AuSn2In (#119)
functional: LAK
density of states N(E) averaged over approximately E_F ± 0.2 eV: 0.376 states/eV per atom
mean Fermi speed: 10.77 10⁵ m/s